Simulation summary

When a neutral Sn vacancy (VSn) (next to 3 Se and 3 Te) in Sn3Se2Te (P-3m1, trigonal) (24-atom simulation cell, with respect to the elemental phases) is calculated with DFT (PBE) (remark: doubtful: it includes the strain energy of another functional's geometry), the energy of formation is 0.49 eV.